DFT (r2SCAN) run on CoIr3Si4Y2 [P-4m2] finished: width of hyperbolic range = 0.00 eV, mean interband ε2 from 800 to 2500 nm = 38
r2SCAN+U run on CaFeO3 [Imma] finished: width of hyperbolic range = 0.00 eV, mean interband ε2 from 800 to 2500 nm = 6.0
DFT (r2SCAN) run on La2AgAl7 [P4mm] finished: width of hyperbolic range = 0.00 eV, mean interband ε2 from 800 to 2500 nm = 51
DFT (r2SCAN) run on YCuGa [P-6m2] finished: width of hyperbolic range = 0.00 eV, mean interband ε2 from 800 to 2500 nm = 28